Simulation summary

C5N4 (space group R3c, no. 161)
functional: r2SCAN+rVV10
volume of the conventional unit cell (hexagonal axes): 744.7 Å³
number of formula units Z: 6

NbMoS2Se2 (space group P-6m2, no. 187)
functional: PBE+D3(BJ)
unit cell volume: 114.5 Å³
number of formula units Z: 1

RbIO3 (space group R3m, no. 160)
functional: HSE06
unit cell volume (hexagonal axes): 289.1 Å³
number of atoms in the cell: 15
volume per atom: 19.27 Å³

Al3In5Ga2As10 (space group Pm, no. 6)
functional: PBEsol
unit cell volume: 507.7 Å³
number of formula units Z: 1